Simulation summary

Formula	Space group	Functional	Result
TiCu3	#221	r²SCAN+rVV10	unit cell volume (Z = 1) 52.05 Å³
Cs2Ga2As2O	#12	DFT (LDA)	unit cell volume (Z = 2) 350.3 Å³
Li2TiO2	#157	DFT-r2SCAN	unit cell volume 130.1 Å³; number of formula units Z 3
CaCoCrWSe6	#1	DFT-r2SCAN	unit cell volume (Z = 3) 682.8 Å³